Simulation summary

SrCo3Rh3As4 (P-6m2) was studied in r2SCAN meta-GGA, where its unit cell volume equals 164.7 Å³ and its number of formula units Z equals 1.
Within r2SCAN meta-GGA, Ba$_2$Cd$_3$P (P-3m1, No. 164) is found to have a unit cell volume (Z = 1) of 205.1 Å³.
Within GFN1-xTB (tight binding), AgCuI$_4$Mg (Aem2, No. 39) is found to have a unit cell volume (Z = 4) of 971.5 Å³ and a volume per atom of 34.70 Å³.
Within r2SCAN meta-GGA, ordered In$_{0.5}$Ga$_{0.25}$Al$_{0.25}$P (R3m, No. 160) is found to have a unit cell volume (hexagonal axes) of 552.1 Å³ and a number of atoms in the cell of 24.
Within DFT (PBE), Nb2Se8I (I422) is found to have a unit cell volume (44 atoms) of 1245 Å³ and a volume per atom of 28.30 Å³.
Within PET-MAD-S 1.6 (machine-learned potential), ordered Ga$_{0.5}$Al$_{0.5}$As (Ima2, No. 46) is found to have a unit cell volume of 731.9 Å³ and a number of atoms in the cell of 32.
delafossite CuInO2 (R-3m) was studied in PBE+D3(BJ), where its unit cell volume (hexagonal axes) equals 166.6 Å³ and its number of formula units Z equals 3.
Ga$_4$Ir$_2$Sc (R-3m, No. 166) was studied in DFT (PBEsol), where its unit cell volume (hexagonal axes, Z = 3) equals 332.9 Å³.
Within r2SCAN meta-GGA, B$_{12}$Fe$_{12}$Os$_6$ScY$_5$ (R-3m, No. 166) is found to have a unit cell volume (hexagonal axes, 108 atoms) of 1307 Å³.
rock-salt SnTe was studied in PBEsol+SOC, where its unit cell volume (8 atoms) equals 248.9 Å³.
tetragonal BaMoO$_4$ was studied in PET-MAD (a learned potential that was trained on r2SCAN), at its own relaxed structure and not DFT's, where its unit cell volume equals 402.2 Å³ and its number of atoms in the cell equals 24.
Si$_7$Sn (Amm2, No. 38) was studied in DFT (PBEsol), where its unit cell volume equals 346.1 Å³, its number of formula units Z equals 2 and its volume per atom equals 21.63 Å³.
Within DFT (PBEsol), CuZr (Cm, No. 8) is found to have a unit cell volume (Z = 8) of 269.9 Å³.
Within DFT-LDA, ordered Zr$_{0.25}$Hf$_{0.75}$O$_2$ (P2/m, No. 10) is found to have a unit cell volume (12 atoms) of 146.3 Å³.
PbSnO3 (C2/m) was studied in rVV10, where its unit cell volume equals 320.5 Å³ and its number of formula units Z equals 4.
Within DFT (PBEsol), Al$_3$AsP$_2$ (P-3m1, No. 164) is found to have a unit cell volume of 100.3 Å³ and a number of atoms in the cell of 6.
CoTi$_2$Zn (P4/mmm, No. 123) was studied in rMS-RPBEl, where its unit cell volume (Z = 1) equals 56.63 Å³.
Within r2SCAN+U+rVV10, F$_2$V (Pmmn, No. 59) is found to have a unit cell volume (6 atoms) of 71.94 Å³.
Within DFT (PBE), Ir$_4$NiSi$_{10}$ (I4/m, No. 87) is found to have a unit cell volume (Z = 2) of 454.3 Å³.
In$_2$PSb (R3m, No. 160) was studied in DFT-LDA, where its unit cell volume (hexagonal axes) equals 350.1 Å³ and its number of formula units Z equals 3.
Within SevenNet-0+D3(BJ) (machine-learned potential), W2MoSe4Te2 (P3m1) is found to have a unit cell volume of 196.9 Å³ and a number of atoms in the cell of 9.
Within HSE06 hybrid DFT, Ag$_2$BeGeS$_4$ (I-4, No. 82) is found to have a unit cell volume of 317.0 Å³ and a number of atoms in the cell of 16.
BiNa$_2$O$_6$Ta (R3, No. 146) was studied in SevenNet-l3i5+D3(BJ) (machine-learned potential), where its unit cell volume (hexagonal axes, 30 atoms) equals 377.2 Å³.
Fe2CoNiB2 (Cm) was studied in DFT (PBEsol), where its unit cell volume equals 103.1 Å³ and its number of formula units Z equals 2.
KLiNb2O6 (R3) was studied in DFT (PBEsol), where its unit cell volume (hexagonal axes) equals 449.3 Å³ and its number of atoms in the cell equals 30.
Within r2SCAN+D3(BJ), C34H24Te2 (C2/c) is found to have a unit cell volume of 2437 Å³ and a number of formula units Z of 4.
Within PET-OMAD-S (machine-learned potential), Al$_4$AsIn$_3$P$_6$ (R3m, No. 160) is found to have a unit cell volume (hexagonal axes, 42 atoms) of 959.5 Å³ and a volume per atom of 22.85 Å³.
Al$_2$As$_2$ORb$_2$ (C2/m, No. 12) was studied in HSE06 hybrid DFT, where its unit cell volume equals 341.9 Å³, its number of atoms in the cell equals 14 and its volume per atom equals 24.42 Å³.
Ag2MoO4 (Fd-3m) was studied in r2SCAN meta-GGA, where its unit cell volume equals 804.2 Å³ and its number of formula units Z equals 8.
Within SevenNet-0 (machine-learned potential), GeHf$_5$N$_8$ (Pm, No. 6) is found to have a unit cell volume of 214.4 Å³, a number of atoms in the cell of 14 and a volume per atom of 15.32 Å³.
Co$_3$Fe$_2$Pd$_4$ (C2/m, No. 12) was studied in EAM (force field), where its unit cell volume (Z = 2) equals 234.7 Å³ and its volume per atom equals 13.04 Å³.
Within rev-vdW-DF2, BiBr$_3$ (C2/m, No. 12) is found to have a unit cell volume of 569.0 Å³, a number of atoms in the cell of 16 and a volume per atom of 35.56 Å³.